Calculated properties

Task: estimate the DFT (r2SCAN) result for La$_3$Ga$_4$Sn$_2$ (No. 12).
Answer: elastic constant (C11) 111 GPa, elastic constant (C12) 52.1 GPa, elastic constant (C13) 19.9 GPa, elastic constant (C22) 146 GPa, elastic constant (C23) 19.1 GPa and elastic constant (C33) 155 GPa

Q: What does DFT (r2SCAN) give for Ti8FeRh3 (P4/mmm)?
A: The elastic constant (C11) is 256 GPa, the elastic constant (C13) is 104 GPa, the elastic constant (C33) is 245 GPa, the elastic constant (C44) is 80.1 GPa and the elastic constant (C66) is 75.5 GPa.

Task: estimate the hybrid DFT (HSE06) result for KAg2VO4 (I-42m).
Answer: volume 15.8 Å³/atom

Task: estimate the DFT (PBEsol) result for LaLuP2 (P4/mmm) (P2/m order with 67% unlike pairs).
Answer: density of states within about 0.4 eV of the Fermi level 0.170 states/eV per atom and energy relative to the R-3m order 73.94 meV/atom

Task: estimate the r²SCAN+rVV10 result for monoclinic MgCu<sub>2</sub>SiTe<sub>3</sub>S (Cm) (calculated at 600 K).
Answer: lattice thermal conductivity 2.1 W/(m K), isotopically pure lattice thermal conductivity 2.2 W/(m K), lattice thermal conductivity in 100 nm grains 1.3 W/(m K), lattice thermal diffusivity 1.3 mm²/s, isochoric heat capacity 1.63 MJ/(m³ K) and heat capacity weighted anharmonic linewidth percent of frequency 5.8

Q: What does r²SCAN+rVV10 give for Mn$_2$SCl$_2$ (No. 164)?
A: The distance to the next valence band of its spin is 0.00 eV.

Q: What does DFT (r2SCAN) give for RhPtP (F-43m)?
A: The unscreened plasma energy of free electrons is 4.90 eV, the lowest plasmon is 12.96 eV, the sunlight absorbed by an opaque piece is 46 %, the daylight through a 10 nm film is 25 % and the mean interband ε2 from 800 to 2500 nm is 23.

Q: What does r²SCAN+rVV10 with HSE06 band edges give for a Te-on-Sb antisite (Te$_{Sb}$) in BiSb$_3$Te$_6$ (No. 8) (2a (0.5, 0, 0.5))?
A: The transition level above valence band (+1/0) is 0.39 eV, the transition level below conduction band (+1/0) is 0.12 eV, the transition level above valence band (0/-1) is 0.46 eV and the transition level below conduction band (0/-1) is 0.06 eV.

Task: estimate the DFT (r2SCAN) result for SrRhF6 (P-1).
Answer: magnetisation 0.11 T

Task: estimate the HSE06+D3(BJ) result for Cu$_2$VTeS$_3$ (No. 8) (+1.5% (001) biaxial strain, out-of-plane dimension fixed).
Answer: calculated band gap 0.00 eV

In experiments on KCr4O8 (I4/m), the saturation moment per atom is 0.68 μB.
Q: What does DFT (r2SCAN) give for hollandite-type KCr$_4$O$_8$?
A: The net magnetic moment is 0.69 μB/atom.

Task: estimate the DFT (r2SCAN) result for Au$_3$InSn$_3$ (No. 148).
Answer: mean interband ε2 from 800 to 2500 nm 67

Task: estimate the DFT (r2SCAN) result for Pt2AgAuGa4 (Pm).
Answer: volume 16.7 Å³/atom

Task: estimate the r²SCAN+rVV10 result for Ba2I3Br (C2/m).
Answer: mean Bader basin volume (Ba) 29.0 Å³, mean Bader basin volume (I) 56.9 Å³ and mean Bader basin volume (Br) 40.2 Å³

Q: What does hybrid DFT (HSE06) give for a C-on-O substitution (C$_{O}$) in InSiO$_3$ (No. 162)?
A: The transition level above valence band (-1/-2) is 3.27 eV and the transition level below conduction band (-1/-2) is 1.08 eV.

Q: What does DFT (r2SCAN) give for Ce$_3$Ni$_4$Si$_4$ (No. 71)?
A: The net magnetic moment is 0.00 μB/atom.

Q: What does DFT (r2SCAN) give for LaCoN$_3$ (No. 2)?
A: The vibrational free energy (50 K) is 75 meV/atom, the vibrational free energy (100 K) is 72 meV/atom, the vibrational free energy (200 K) is 59 meV/atom, the vibrational free energy (298 K) is 39 meV/atom, the vibrational free energy (600 K) is -59 meV/atom and the vibrational free energy (1000 K) is -242 meV/atom.

Task: estimate the DFT (r2SCAN) result for KLiRhF$_6$ (No. 149).
Answer: site moments (Rh) 0.60 μB and site moments (F) 0.04 μB

Q: What does r²SCAN with HSE06 band edges give for a F-on-Se substitution (F$_{Se}$) in bytízite (Cu$_3$SbSe$_3$) (defect on 8d at 0.16, 0.06, 0.84, under the growth conditions where it forms most easily)?
A: The formation energy with Fermi level in mid gap is 1.43 eV.

Task: estimate the DFT (r2SCAN) result for YRh$_4$Si$_2$ (No. 62).
Answer: bulk modulus 196 GPa

Task: estimate the hybrid DFT (HSE06) result for CaAgZn$_2$ (No. 166).
Answer: calculated band gap 0.00 eV

Q: What does r²SCAN+U give for the (10-1) surface of Ca2CoWO6 (P21/c) (ending in O over O)?
A: The outer atoms move out from slab middle (O) is -0.04 Å.

Q: What does AK13 give for Lu$_2$InBiO$_6$ (No. 146)?
A: The hole mass (harmonic mean over directions) is 4.707 m_e.

Task: estimate the DFT (r2SCAN) result for Rb2LiRuF6 (Fm-3m).
Answer: energy above hull 13 meV/atom, cohesive energy 4.13 eV/atom and density 4.66 g/cm³